Calculated properties

Sr4SbAsO (I4mm) was studied in r²SCAN and r²SCAN+rVV10 (remark: signs depend on the cell's orientation), where its electronic contribution to the Pockels coefficient r13 equals 0.41 pm/V, its electronic contribution to the Pockels coefficient r33 equals -0.56 pm/V and its electronic contribution to the Pockels coefficient r51 equals 0.43 pm/V.
Cu4SnP10 (R3m) was studied in r²SCAN (remark: signs depend on the cell's orientation), where its electronic contribution to the Pockels coefficient r13 equals -0.81 pm/V, its electronic contribution to the Pockels coefficient r22 equals -2.13 pm/V, its electronic contribution to the Pockels coefficient r51 equals -0.88 pm/V and its electronic contribution to the Pockels coefficient r33 equals -1.30 pm/V.